ZrV2Mo3 (Cmmm) | DFT-PBEsol | lowest optical phonon at the zone centre (negative if imaginary): 138.9 cm⁻¹ | electron-phonon coupling constant λ: 0.604 | electrons' mean free path at 300 K: 5.192 nm
Cu2AuMg3 (P-3m1) | PET-OMat-S (machine-learned potential) | lowest optical phonon at the zone centre (negative if imaginary): 69.99 cm⁻¹